First-principles data

- monoclinic BaF7VZn in P21/c, no. 14: r²SCAN+U electrons per atom (filled shells, F 2p) 5.7, band centre from the valence band top (filled shells, F 2p) -4.65 eV
- Ba3Fe2ScO9 in P-3m1: r²SCAN+U electrons per atom (filled shells, Ba 5p) 5.9, band centre from the Fermi level (filled shells, Ba 5p) -9.94 eV, electrons per atom (filled shells, Fe 3d) 5.6, band centre from the Fermi level (filled shells, Fe 3d) -5.59 eV, electrons per atom (filled shells, Sc 3d) 1.3, band centre from the Fermi level (filled shells, Sc 3d) -2.59 eV
- orthorhombic Ir2Y2Zr in Immm, no. 71: DFT-r2SCAN electrons per atom (filled shells, Y 4d) 2.0, band centre from the Fermi level (filled shells, Y 4d) -2.26 eV, electrons per atom (filled shells, Zr 4d) 3.1, band centre from the Fermi level (filled shells, Zr 4d) -2.28 eV, electrons per atom (filled shells, Ir 5d) 8.0, band centre from the Fermi level (filled shells, Ir 5d) -2.95 eV
- monoclinic C4H4N6O5 in P21/c, no. 14: r²SCAN+rVV10 electrons per atom (filled shells, C 2p) 2.2, band centre from the valence band top (filled shells, C 2p) -6.77 eV, electrons per atom (filled shells, H 1s) 0.4, band centre from the valence band top (filled shells, H 1s) -8.33 eV, electrons per atom (filled shells, O 2p) 4.4, band centre from the valence band top (filled shells, O 2p) -3.85 eV
- Nb2PdSn in P21/m: DFT-r2SCAN electrons per atom (filled shells, Nb 4d) 4.2, band centre from the Fermi level (filled shells, Nb 4d) -2.01 eV, electrons per atom (filled shells, Pd 4d) 9.3, band centre from the Fermi level (filled shells, Pd 4d) -3.64 eV, electrons per atom (filled shells, Sn 5s) 1.4, band centre from the Fermi level (filled shells, Sn 5s) -7.82 eV
- rhombohedral Ac2NaS6U in R3, no. 146: r²SCAN+rVV10 electrons per atom (filled shells, S 3p) 4.6, band centre from the valence band top (filled shells, S 3p) -2.01 eV
- monoclinic Br6NpRb2Tl in P21/c, no. 14: r²SCAN+U electrons per atom (filled shells, Rb 4p) 6.0, band centre from the valence band top (filled shells, Rb 4p) -10.52 eV, electrons per atom (filled shells, Tl 6s) 1.9, band centre from the valence band top (filled shells, Tl 6s) -4.28 eV, electrons per atom (filled shells, Tl 6p) 0.8, electrons per atom (filled shells, Np 6d) 1.7
- cubic B6Co21Ge2 in Fm-3m, no. 225: DFT-r2SCAN electrons per atom (filled shells, B 2p) 2.8, band centre from the Fermi level (filled shells, B 2p) -4.67 eV
- rhombohedral CrGa2O6V in R3, no. 146: r²SCAN+U electrons per atom (filled shells, V 3d) 3.1, band centre from the valence band top (filled shells, V 3d) -2.19 eV, electrons per atom (filled shells, O 2p) 5.0, band centre from the valence band top (filled shells, O 2p) -4.21 eV
- triclinic C2H18MgN2O12S2 in P-1, no. 2: r²SCAN+rVV10 electrons per atom (filled shells, N 2p) 3.9, band centre from the valence band top (filled shells, N 2p) -6.69 eV, electrons per atom (filled shells, H 1s) 0.5, band centre from the valence band top (filled shells, H 1s) -6.14 eV, electrons per atom (filled shells, C 2p) 2.9, band centre from the valence band top (filled shells, C 2p) -4.75 eV
- orthorhombic PdRu3Zr4 in Pmmm, no. 47: DFT-r2SCAN electrons per atom (filled shells, Zr 4d) 2.9, band centre from the Fermi level (filled shells, Zr 4d) -2.87 eV, electrons per atom (filled shells, Ru 4d) 7.4, band centre from the Fermi level (filled shells, Ru 4d) -2.76 eV, electrons per atom (filled shells, Pd 4d) 9.2, band centre from the Fermi level (filled shells, Pd 4d) -4.04 eV
- tetragonal Bi2Te in I41/amd, no. 141: r²SCAN+rVV10 electrons per atom (filled shells, Te 5p) 4.4, band centre from the Fermi level (filled shells, Te 5p) -2.45 eV
- tetragonal AgAl2GaLi4 in P-4m2, no. 115: DFT-r2SCAN electrons per atom (filled shells, Ag 4d) 9.8, band centre from the Fermi level (filled shells, Ag 4d) -5.40 eV, electrons per atom (filled shells, Ga 4s) 1.1, band centre from the Fermi level (filled shells, Ga 4s) -6.67 eV, electrons per atom (filled shells, Ga 4p) 2.8, band centre from the Fermi level (filled shells, Ga 4p) -2.75 eV
- monoclinic Mo2NbV6 in C2/m, no. 12: DFT-r2SCAN electrons per atom (filled shells, Nb 4d) 4.4, band centre from the Fermi level (filled shells, Nb 4d) -2.08 eV, electrons per atom (filled shells, V 3d) 3.9, band centre from the Fermi level (filled shells, V 3d) -1.42 eV, electrons per atom (filled shells, Mo 4d) 5.4, band centre from the Fermi level (filled shells, Mo 4d) -2.20 eV
- hexagonal In2Pd6Sb in P-62m, no. 189: DFT-r2SCAN electrons per atom (filled shells, Sb 5s) 1.5, band centre from the Fermi level (filled shells, Sb 5s) -10.21 eV, electrons per atom (filled shells, Sb 5p) 3.2, band centre from the Fermi level (filled shells, Sb 5p) -4.51 eV
- orthorhombic Ce2Cl3N in Ibam, no. 72: r²SCAN+U electrons per atom (filled shells, Ce 5d) 1.3, band centre from the valence band top (filled shells, Ce 5d) -3.48 eV, electrons per atom (filled shells, Ce 4f) 1.2, band centre from the valence band top (filled shells, Ce 4f) -0.21 eV, electrons per atom (filled shells, N 2p) 3.9, band centre from the valence band top (filled shells, N 2p) -2.05 eV
- Ti2Fe2RhIrGa2 in P-4m2: DFT-r2SCAN electrons per atom (filled shells, Ti 3d) 2.8, band centre from the Fermi level (filled shells, Ti 3d) -2.91 eV, electrons per atom (filled shells, Fe 3d) 7.0, band centre from the Fermi level (filled shells, Fe 3d) -1.79 eV, electrons per atom (filled shells, Rh 4d) 8.3, band centre from the Fermi level (filled shells, Rh 4d) -3.76 eV
- tetragonal CaCl6GePb in P42nm, no. 102: r²SCAN+rVV10 electrons per atom (filled shells, Cl 3p) 5.5, band centre from the valence band top (filled shells, Cl 3p) -2.46 eV
- orthorhombic CaFeOSe in Pnma, no. 62: DFT-r2SCAN electrons per atom (filled shells, Fe 3d) 6.3, band centre from the valence band top (filled shells, Fe 3d) -2.93 eV, electrons per atom (filled shells, O 2p) 5.3, band centre from the valence band top (filled shells, O 2p) -4.92 eV, electrons per atom (filled shells, Se 4p) 5.2, band centre from the valence band top (filled shells, Se 4p) -3.14 eV
- monoclinic C2H9Ag2N2S3Sb in Pc, no. 7: r²SCAN+rVV10 electrons per atom (filled shells, S 3p) 4.8, band centre from the valence band top (filled shells, S 3p) -2.27 eV
- trigonal F6Mg2Sn in P-31m, no. 162: DFT-r2SCAN electrons per atom (filled shells, Sn 5s) 1.9, band centre from the valence band top (filled shells, Sn 5s) -3.03 eV, electrons per atom (filled shells, Sn 5p) 0.6, band centre from the valence band top (filled shells, Sn 5p) -4.66 eV, electrons per atom (filled shells, F 2p) 5.8, band centre from the valence band top (filled shells, F 2p) -3.96 eV
- monoclinic B3Ca4HoO10 in Cm, no. 8: DFT-r2SCAN electrons per atom (filled shells, Ho 5d) 1.2, band centre from the valence band top (filled shells, Ho 5d) -2.33 eV, electrons per atom (filled shells, B 2p) 1.1, band centre from the valence band top (filled shells, B 2p) -4.13 eV, electrons per atom (filled shells, O 2p) 5.1, band centre from the valence band top (filled shells, O 2p) -2.28 eV
- cubic InLaMgSc in F-43m, no. 216: DFT-r2SCAN electrons per atom (filled shells, La 5d) 2.8, band centre from the Fermi level (filled shells, La 5d) -1.68 eV, electrons per atom (filled shells, La 4f) 0.1, band centre from the Fermi level (filled shells, La 4f) -0.87 eV, electrons per atom (filled shells, Sc 3d) 1.7, band centre from the Fermi level (filled shells, Sc 3d) -1.02 eV
- tetragonal BiPt9Zr2 in P4/mmm, no. 123: DFT-r2SCAN electrons per atom (filled shells, Bi 6p) 3.0, band centre from the Fermi level (filled shells, Bi 6p) -5.38 eV
- monoclinic Bi3Sb2Sc6Te in C2/m, no. 12: r²SCAN+rVV10 electrons per atom (filled shells, Te 5p) 4.7, band centre from the Fermi level (filled shells, Te 5p) -4.30 eV
- tetragonal InNi2Pt in I-4m2, no. 119: DFT-r2SCAN electrons per atom (filled shells, In 5p) 2.4, band centre from the Fermi level (filled shells, In 5p) -4.17 eV
- tetragonal Ag2Au8Sb in P4/mmm, no. 123: DFT-r2SCAN electrons per atom (filled shells, Ag 4d) 9.9, band centre from the Fermi level (filled shells, Ag 4d) -4.57 eV, electrons per atom (filled shells, Au 5d) 9.8, band centre from the Fermi level (filled shells, Au 5d) -4.33 eV, electrons per atom (filled shells, Sb 5s) 1.9, band centre from the Fermi level (filled shells, Sb 5s) -9.42 eV
- monoclinic C16H10F2N2 in P21/c, no. 14: r²SCAN+rVV10 electrons per atom (filled shells, F 2p) 5.3, band centre from the valence band top (filled shells, F 2p) -6.12 eV
- hexagonal Ga3Hf3NiRh2 in P-62m, no. 189: DFT-r2SCAN electrons per atom (filled shells, Ga 4s) 1.1, band centre from the Fermi level (filled shells, Ga 4s) -6.89 eV, electrons per atom (filled shells, Ga 4p) 2.4, band centre from the Fermi level (filled shells, Ga 4p) -3.03 eV
- La8SiSe4S3 in R-3m: r²SCAN+rVV10 electrons per atom (filled shells, La 5d) 2.1, electrons per atom (filled shells, La 4f) 0.2, band centre from the Fermi level (filled shells, La 4f) -2.34 eV, electrons per atom (filled shells, Si 3p) 2.9, band centre from the Fermi level (filled shells, Si 3p) -1.66 eV, electrons per atom (filled shells, Se 4p) 4.5
- tetragonal Ag2InS4Sr in I-42m, no. 121: DFT-r2SCAN electrons per atom (filled shells, Ag 4d) 9.7, band centre from the Fermi level (filled shells, Ag 4d) -4.10 eV, electrons per atom (filled shells, In 5s) 1.0, band centre from the Fermi level (filled shells, In 5s) -6.84 eV, electrons per atom (filled shells, In 5p) 1.6, electrons per atom (filled shells, S 3p) 4.9
- monoclinic CrO3 in P21/c, no. 14: r²SCAN+rVV10 electrons per atom (filled shells, Cr 3d) 3.9, band centre from the valence band top (filled shells, Cr 3d) -3.42 eV, electrons per atom (filled shells, O 2p) 4.5, band centre from the valence band top (filled shells, O 2p) -2.07 eV